Within r²SCAN, Na₂OsO₅ (space group No. 14) is found to have a unit cell volume (32 atoms) of 406.7 Å³ and a volume per atom of 12.71 Å³.
Within r²SCAN, AgSn₈W₇O₃₂ (space group No. 1) is found to have a volume of the conventional unit cell (48 atoms) of 653.8 Å³.
FeRhPt₄ (space group No. 38) was studied in PET-OMat-S (machine-learned potential), where its unit-cell volume equals 177.2 Å³, its number of formula units Z equals 2 and its volume per atom equals 14.76 Å³.
TiNbNi (space group I4mm) was studied in r²SCAN, where its volume of the conventional unit cell equals 90.60 Å³ and its number of formula units Z equals 2.
Within HSE06, Al₇P₄Sb₃ (space group No. 146) is found to have a conventional cell volume (hexagonal axes, Z = 3) of 1001 Å³.
Within r²SCAN+U, Nb₉Cu₆Pb₆O (space group No. 71) is found to have a conventional cell volume (44 atoms) of 853.6 Å³.
Within PET-OMat-S+D3(BJ) (machine-learned potential), NaLi5Sb2 (space group P3m1) is found to have a unit cell volume of 158.7 Å³ and a number of formula units Z of 1.
Yb₄Bi₃ (space group No. 220) was studied in PBE, where its volume of the unit cell equals 876.1 Å³ and its number of atoms in the cell equals 28.
BiMnO₃ (space group No. 160) was studied in PET-OMat-S (machine-learned potential), where its unit cell volume (hexagonal axes) equals 199.5 Å³ and its number of atoms in the cell equals 15.
Within r²SCAN+U, Fe₇V₃O₁₆ (space group No. 8) is found to have a conventional cell volume of 557.4 Å³, a number of atoms in the cell of 52 and a volume per atom of 10.72 Å³.
hcp Y (space group No. 194) was studied in PET-OMat-S (machine-learned potential), where its unit cell volume (2 atoms) equals 65.71 Å³.
Within r²SCAN, TiCu₂Al (space group No. 194) is found to have a unit cell volume (Z = 2) of 110.8 Å³.